r2SCAN run on TaCuAu2 (P4/mmm) finished: unit-cell volume = 63.56 Å³, number of formula units Z = 1, volume per atom = 15.89 Å³
PBEsol run on CaZn2WAs4 (I-42m) finished: unit-cell volume = 397.8 Å³, number of formula units Z = 2
PET-OMAD-S (machine-learned potential) run on B2 TlY finished: unit-cell volume = 52.04 Å³, number of formula units Z = 1
r2SCANh run on BaCa4S5 (C2/m) finished: unit-cell volume = 501.8 Å³, number of formula units Z = 2